r2SCAN run on La2GaAl2Ge [#187], +0.5% equibiaxial strain in (0001) finished: lowest zone-center optical phonon frequency (negative if imaginary) = 44.22 cm⁻¹
r2SCAN run on CsWSbO6 [Ima2] finished: E_hull = 0.0 meV atom⁻¹, E_coh = 5.25 eV atom⁻¹, D_calc = 6.45 g/cm³, formation enthalpy with spin-orbit coupling = -2.097 eV atom⁻¹
r2SCAN with spin–orbit coupling run on RuIn3 [P42/mnm] (remark: The undoped crystal's own electrons and holes change the coefficient by 10 μV/K or more up to 10¹⁹ per cm³ at 600 K and up to 10²⁰ at 900 K, and the second set's often at heavier doping and lower temperature too. Those values hang on the gap, and on giving electrons and holes the same relaxation time. HSE06 gives these bands a gap of 0.56 eV) finished: Sa (undoped, 300 K) = 300 μV K⁻¹, Sa (undoped, 600 K) = 202 μV K⁻¹, Sa (undoped, 900 K) = 168 μV K⁻¹, undoped thermopower at 300 K with ∇T along c = 375 μV K⁻¹, undoped thermopower at 600 K with ∇T along c = 261 μV K⁻¹, undoped thermopower at 900 K with ∇T along c = 166 μV K⁻¹
r2SCAN run on Y2Ni2Ga3 [#12] finished: elastic stiffness constant C11 = 139 GPa, elastic stiffness constant C12 = 79.9 GPa, elastic stiffness constant C13 = 61.1 GPa, elastic stiffness constant C22 = 175 GPa, elastic stiffness constant C23 = 86.2 GPa, elastic stiffness constant C33 = 159 GPa